PBEsol predicts that Ag2TeF6 in P-31m (remark: doubtful: it relaxed to a cell whose proportions differ from the given one's by over 8%) has a lowest optical phonon at the zone centre (negative if imaginary) of -93.20 cm⁻¹, a mean electronic relative permittivity of 3.780, a long-wavelength refractive index (mean over directions) of 1.944 and a birefringence (extraordinary less ordinary index) of 0.085.
HSE06 predicts that PtFe in P4/nmm (remark: doubtful: it relaxed to a cell whose proportions differ from the given one's by over 8%) has a lowest optical phonon at the zone centre (negative if imaginary) of 83.40 cm⁻¹.
PET-OMat-S (machine-learned potential) predicts that BiNaK2 in F-43m has a lowest optical phonon at the zone centre (negative if imaginary) of 61.82 cm⁻¹.
r2SCAN+D3(BJ) gives chalcopyrite AlCuS2 in I-42d (+2% strain applied along the [001] axis) a lowest optical phonon at the zone centre (negative if imaginary) of 83.44 cm⁻¹, a mean electronic relative permittivity of 6.029, a long-wavelength refractive index (mean over directions) of 2.455 and a birefringence (extraordinary less ordinary index) of 0.005. Experimentally, unstrained AlCuS2 (chalcopyrite, I-42d) has a refractive index of 2.4.
r2SCAN gives InCuPd2 in P4/mmm a lowest optical phonon at the zone centre (negative if imaginary) of 111.1 cm⁻¹, a resistivity from phonons at 300 K (in the basal plane) of 9.805 μΩ cm, a resistivity from phonons at 300 K (along c) of 5.595 μΩ cm, an electron-phonon coupling constant λ of 0.166 and an electrons' mean free path at 300 K of 23.75 nm.
r2SCAN gives Ta2Si3C5 in P3m1 (-1.5% uniaxial strain along [0001]) a lowest optical phonon at the zone centre (negative if imaginary) of 64.83 cm⁻¹.
Tersoff (force field) gives SiO2 in C2 a lowest optical phonon at the zone centre (negative if imaginary) of 49.54 cm⁻¹.
PBEsol gives Co2CaGeP in I4mm a lowest optical phonon at the zone centre (negative if imaginary) of 182.8 cm⁻¹, a resistivity from phonons at 300 K (in the basal plane) of 24.02 μΩ cm, a resistivity from phonons at 300 K (along c) of 17.03 μΩ cm, an electron-phonon coupling constant λ of 0.228 and an electrons' mean free path at 300 K of 7.219 nm.
r2SCAN gives W10NbTa in P-1 a lowest optical phonon at the zone centre (negative if imaginary) of 135.0 cm⁻¹.
PBEsol predicts that PtCu3 in C2/m has a lowest optical phonon at the zone centre (negative if imaginary) of 101.8 cm⁻¹.
r2SCAN predicts that Al3GaScN5 in Imm2 has a lowest optical phonon at the zone centre (negative if imaginary) of 132.2 cm⁻¹, a mean electronic relative permittivity of 4.963 and a long-wavelength refractive index (mean over directions) of 2.228.
PET-OMAD-S (machine-learned potential) gives B2NP in P-4m2 a lowest optical phonon at the zone centre (negative if imaginary) of 400.4 cm⁻¹, a mean lattice thermal conductivity at 300 K of 98.14 W/(m K), a lattice thermal conductivity across the c axis at 300 K of 97.96 W/(m K), a lattice thermal conductivity along the c axis at 300 K of 98.50 W/(m K) and a mean lattice thermal conductivity at 300 K with a single isotope of each element of 103.2 W/(m K).